crystal; symmetry; method; result
BaSiTeO6; P312; DFT-HSE06; "n-type Fermi surface complexity factor Nv*K* from HSE06 1; smallest principal electron effective mass (HSE06) 0.47 m_0; maximum eigenvalue of the electron effective mass tensor at the HSE06 level 0.81 m_0; minimum same-k energy spacing from the lowest conduction band to the next near the conduction band minimum in HSE06 2.51 eV; assured Fermi surface complexity factor for electrons from HSE06 1; assured HSE06 electron DOS effective mass 0.55 m_0"
CaSnO3; R-3; DFT-HSE06; "n-type Fermi surface complexity factor Nv*K* from HSE06 1; smallest principal electron effective mass (HSE06) 0.36 m_0; maximum eigenvalue of the electron effective mass tensor at the HSE06 level 0.45 m_0; assured Fermi surface complexity factor for electrons from HSE06 1; assured HSE06 electron DOS effective mass 0.38 m_0; min[E_CB2(k) − E_CB1(k)] for k near the CBM (HSE06, up to 5 eV) 3.45 eV"
antimony pentachloride (SbCl5); P63/mmc, #194; DFT-HSE06; "n-type Fermi surface complexity factor Nv*K* from HSE06 1; smallest principal electron effective mass (HSE06) 0.44 m_0; maximum eigenvalue of the electron effective mass tensor at the HSE06 level 0.50 m_0; minimum same-k energy spacing from the lowest conduction band to the next near the conduction band minimum in HSE06 0.11 eV; assured Fermi surface complexity factor for electrons from HSE06 1; assured HSE06 electron DOS effective mass 0.47 m_0"
BaMgO2; P3121; DFT-HSE06; "n-type Fermi surface complexity factor Nv*K* from HSE06 1; smallest principal electron effective mass (HSE06) 0.43 m_0; maximum eigenvalue of the electron effective mass tensor at the HSE06 level 0.46 m_0; minimum same-k energy spacing from the lowest conduction band to the next near the conduction band minimum in HSE06 0.99 eV; assured Fermi surface complexity factor for electrons from HSE06 1; assured HSE06 electron DOS effective mass 0.44 m_0"